- Ag2CrTe4 (#74): r2SCAN+rVV10 (remark: metallic, and in good metals electrons carry most of the heat) ratio of bulk to shear moduli (K/G) 5.29, longitudinal sound velocity vL 3.22 km s⁻¹, transverse acoustic velocity 1.25 km s⁻¹, average speed of sound 1.42 km s⁻¹, Debye temperature θD 140 K, minimum lattice thermal conductivity κ_min 0.35 W/mK